Calculated properties

an IrLaSb3(211) slab [Pbcm] was studied in DFT-r2SCAN, where its γ_surf equals 0.83 J/m^2. The (10-10) surface of Nb33B6N14 [P321] was studied in DFT-r2SCAN, where its γ_surf equals 2.83 J/m^2. Within DFT-r2SCAN, a half-Heusler SnAuY(100) slab (outermost layer half a plane of Au, subsurface YSn) is found to have a γ_surf of 1.20 J/m^2. a Ge2V3S6(10-11) slab [R-3] was studied in DFT-r2SCAN, where its γ_surf equals 0.54 J/m^2. an In4Pt2Y5(210) slab [Pbam] was studied in DFT-r2SCAN, where its γ_surf equals 1.22 J/m^2. Within PET-OMat-S (machine-learned potential), an InV4C2As(11-20) slab [P-6m2] (4.5 Å film) is found to have a γ_surf of 2.10 J/m^2. The (210) surface of Ho3TlC [Pm-3m] was studied in r2SCAN+rVV10, where its γ_surf equals 1.78 J/m^2. Within DFT-r2SCAN, an AlSr2SbO6(210) slab [Fm-3m] is found to have a γ_surf of 1.47 J/m^2. a NiTaAs(110) slab [Pnma] (no spin) was studied in DFT-r2SCAN, where its γ_surf equals 1.55 J/m^2. a Ta2Si(100) slab [Pnma] (13.4 Å film) was studied in DFT-PBEsol, where its γ_surf equals 3.46 J/m^2. Within DFT-r2SCAN, a NiFeSbAs(021) slab [Pmn21] is found to have a γ_surf of 0.75 J/m^2. The (100) surface of B2 ZrCo [Pm-3m] (ending in half a plane of Zr over Co) was studied in DFT-r2SCAN, where its γ_surf equals 2.74 J/m^2. Within PET-MAD-S 1.6 (machine-learned potential), the (101) surface of Nb8Au [I4/mmm] (12.7 Å film) is found to have a γ_surf of 2.37 J/m^2. an ordered InP0.6Sb0.4(100) slab [C2] (14.5 Å film) was studied in DFT-r2SCAN, where its γ_surf equals 0.79 J/m^2. Within DFT-r2SCAN, a Cu3Pt6H(031) slab [Pmmn] is found to have a γ_surf of 1.41 J/m^2. The (001) surface of PdP2O6 [Pmna] (ending in half a plane of O over 2 O and PdP2) was studied in DFT-r2SCAN, where its γ_surf equals 1.09 J/m^2. Within DFT-r2SCAN, a TaBiO4(001) slab [Pnna] is found to have a γ_surf of 0.94 J/m^2. A (10-14) slab of magnesite (MgCO3) was studied in DFT-r2SCAN, where its γ_surf equals 0.63 J/m^2. Within DFT-r2SCAN, a Ca2BaI6(2-1-12) slab [P-31m] is found to have a γ_surf of 0.20 J/m^2. Within r2SCAN+rVV10, the (001) surface of InCl [I-42m] is found to have a γ_surf of 0.20 J/m^2. a Rh14Sr5B10(001) slab [Fmmm] (outermost layer half a plane of Rh, subsurface Sr) was studied in DFT-r2SCAN, where its γ_surf equals 1.90 J/m^2. a Ni7Ca2P4(001) slab [Pmn21] (no spin) was studied in DFT-r2SCAN, where its γ_surf equals 1.33 J/m^2. Within DFT-PBEsol, the (110) surface of La2YCu3O6 [C2/m] (10.8 Å film) is found to have a γ_surf of 0.73 J/m^2. Within DFT-r2SCAN, a RhSc3O6(11-20) slab [R-3] (remark: may be polar) is found to have a γ_surf of 1.74 J/m^2. a PtCa5Si2(001) slab [I4/mcm] was studied in DFT-PBEsol, where its γ_surf equals 0.76 J/m^2. a SnNiTa(211) slab [F-43m] (no spin) was studied in DFT-r2SCAN, where its γ_surf equals 1.58 J/m^2. Within DFT-r2SCAN, a Ga4MgO7(31-1) slab [C2/c] (outermost layer 2 O, subsurface Ga2O) is found to have a γ_surf of 1.09 J/m^2. an AlCuSi2As4(103) slab [I-42m] was studied in DFT-r2SCAN, where its γ_surf equals 0.86 J/m^2. The (210) surface of GaAlP2 [P-4m2] was studied in r2SCAN+rVV10, where its γ_surf equals 1.37 J/m^2. Within r2SCAN+rVV10, a SbAsTe3(201) slab [C2/m] is found to have a γ_surf of 0.22 J/m^2. a Pb3GeS4(100) slab [Pm] was studied in DFT-r2SCAN, where its γ_surf equals 0.14 J/m^2. a Zn2CdMg2Te5(100) slab [I-4m2] (outermost layer Zn2CdMg2Te5, subsurface Zn2CdMg2Te5) was studied in r2SCAN+rVV10, where its γ_surf equals 0.43 J/m^2.